| formula | method | valence offset (film less substrate) [eV] | conduction offset (film less substrate) [eV] |
|---|---|---|---|
| Pm-3m RbHgF3(110) on F-43m GaSb(110) | r2SCAN+rVV10 with HSE06 band edges | -1.72 | -0.106 |